DFT results

PET-MAD-S 1.6+D3(BJ) (machine-learned potential) predicts that Zn3Se2O [Cmc21] has a transverse sound velocity vt of the polycrystalline aggregate of 2.433 km/s and a ΘD (elastic) of 309.8 K. DFT (PBEsol) predicts that TaMn2B [Cmcm] has a transverse sound velocity vt of the polycrystalline aggregate of 3.985 km/s and a ΘD (elastic) of 596.8 K. PET-OMat-S (machine-learned potential) predicts that KTlPdCl3Br [Pm] has a transverse sound velocity vt of the polycrystalline aggregate of 1.244 km/s and a ΘD (elastic) of 128.8 K. DFT (r2SCAN) predicts that ZrSi [Cmmm] (on the lattice of TiSi) has a transverse sound velocity vt of the polycrystalline aggregate of 3.953 km/s and a ΘD (elastic) of 541.4 K. SevenNet-0 (machine-learned potential) predicts that Ge4N4SO [Cm] has a transverse sound velocity vt of the polycrystalline aggregate of 3.257 km/s and a ΘD (elastic) of 435.5 K. DFT (PBEsol) gives Sc2AlN3 [Cmcm] a transverse sound velocity vt of the polycrystalline aggregate of 6.202 km/s and a ΘD (elastic) of 936.3 K. rigid-ion Morse (force field) gives Mg5ZnGe3O12 [P1] a transverse sound velocity vt of the polycrystalline aggregate of 2.837 km/s and a ΘD (elastic) of 400.3 K. DFT (PBEsol) gives Zr4VCN4 [I4mm] a transverse sound velocity vt of the polycrystalline aggregate of 4.750 km/s and a ΘD (elastic) of 696.5 K. DFT (PBEsol) predicts that AlPb2TaO6 [Fm-3m] has a transverse sound velocity vt of the polycrystalline aggregate of 3.128 km/s and a ΘD (elastic) of 453.2 K. PBEsol+D3(BJ)-ATM gives CdBe3S3Se [Pmm2] a transverse sound velocity vt of the polycrystalline aggregate of 3.321 km/s and a ΘD (elastic) of 431.4 K. DFT (PBEsol) gives Ga4AlInN6 [R3] a transverse sound velocity vt of the polycrystalline aggregate of 4.052 km/s and a ΘD (elastic) of 589.4 K. PET-OMat-S (machine-learned potential) predicts that Ag2B2SSe3 [C2] (C2 site ordering, fraction of unlike pairs = 33%) has a transverse sound velocity vt of the polycrystalline aggregate of 1.621 km/s and a ΘD (elastic) of 206.3 K.